{"compound": "GdScO₃(110) [Pnma]/4H SiC(11-20)", "method": "r²SCAN+rVV10 with HSE06 band edges", "remark": "4f levels left out", "ΔE_v (GdScO₃ relative to SiC) [eV]": -2.69, "ΔE_c (GdScO₃ relative to SiC) [eV]": 0.456}